Computed values

Task: estimate the r²SCAN result for monoclinic Ca2GaNi2 (C2/c).
Answer: conventional cell volume 380.8 Å³ and number of atoms in the cell 20

Task: estimate the Stillinger-Weber (force field) result for trigonal Se2TeZn3 (P3m1).
Answer: unit cell volume 296.9 Å³ and number of formula units Z 2

Task: estimate the r²SCAN result for monoclinic hafnia.
Answer: unit cell volume 138.5 Å³ and number of atoms in the cell 12

Task: estimate the PET-OMAD-S (machine-learned potential) result for cubic CdLi2Tl (F-43m).
Answer: unit-cell volume 305.9 Å³, number of formula units Z 4 and volume per atom 19.12 Å³

Task: estimate the PET-OMat-S+D3(BJ) (machine-learned potential) result for anosovite-type tantalum(V) nitride.
Answer: volume of the conventional unit cell (Z = 4) 410.0 Å³

Task: estimate the LDA result for monoclinic AsMg2PSb2Si2 (C2).
Answer: unit-cell volume 402.4 Å³ and number of atoms in the cell 16

Q: What does GGA-PBEsol give for monoclinic AlLiO8S2 (C2/m)?
A: The unit cell volume is 265.9 Å³, the number of formula units Z is 2 and the volume per atom is 11.08 Å³.

Task: estimate the HSE result for hexagonal LaMg3N3 (P6_3/m).
Answer: cell volume V 219.2 Å³ and number of atoms in the cell 14

Task: estimate the vdW-DF-C09 result for cubic IrRhSiZn (F-43m).
Answer: conventional cell volume (Z = 4) 209.3 Å³ and volume per atom 13.08 Å³

Q: What does r²SCAN give for monoclinic AgNiSe3 (C2/m)?
A: The volume of the unit cell is 405.2 Å³, the number of atoms in the cell is 20 and the volume per atom is 20.26 Å³.

Q: What does LDA give for CaLaPdZn (F-43m)?
A: The volume of the conventional unit cell (16 atoms) is 356.6 Å³.

Q: What does r²SCAN give for TiNb6Rh2 (C2/m)?
A: The volume of the unit cell is 302.8 Å³ and the number of formula units Z is 2.

Q: What does GGA-PBE give for rhombohedral GeO6SnZn2 (R3)?
A: The cell volume V (hexagonal axes, 30 atoms) is 325.3 Å³.

Task: estimate the GFN1-xTB (tight binding) result for orthorhombic B6N5P (Amm2).
Answer: volume of the unit cell (24 atoms) 232.2 Å³ and volume per atom 9.676 Å³

Q: What does r²SCAN give for cubic perovskite lead metagermanate?
A: The unit-cell volume is 56.84 Å³, the number of formula units Z is 1 and the volume per atom is 11.37 Å³.

Task: estimate the r²SCAN result for tetragonal FeMn2Zn (P4mm).
Answer: unit cell volume 54.32 Å³, number of atoms in the cell 4 and volume per atom 13.58 Å³

Q: What does PET-OMAD-S (machine-learned potential) give for tetragonal Au5Cu (P4/mmm)?
A: The volume of the conventional unit cell is 96.15 Å³ and the number of atoms in the cell is 6.

Q: What does LDA give for tetragonal NpSbTe (P4/nmm)?
A: The cell volume V is 154.4 Å³ and the number of atoms in the cell is 6.

Task: estimate the r²SCAN result for orthorhombic CoHfMn (Imma).
Answer: cell volume V (12 atoms) 176.3 Å³

Q: What does r²SCAN give for tetragonal InScZr2 (I4/mmm)?
A: The conventional cell volume is 180.2 Å³ and the number of atoms in the cell is 8.

Q: What does r²SCAN give for rhombohedral La2O6PbSn (R3)?
A: The volume of the conventional unit cell (hexagonal axes) is 487.0 Å³ and the number of formula units Z is 3.

Task: estimate the r²SCAN result for rhombohedral Cl6MgW (R-3).
Answer: unit cell volume (hexagonal axes) 542.9 Å³ and number of atoms in the cell 24

Task: estimate the MACE-MPA-0 (machine-learned potential) result for Be3ZnS3Se (P3m1).
Answer: unit cell volume (Z = 1) 134.4 Å³

Q: What does r²SCAN give for tetragonal BaO5Sr2Ti (P4/mmm)?
A: The unit-cell volume is 138.4 Å³ and the number of atoms in the cell is 9.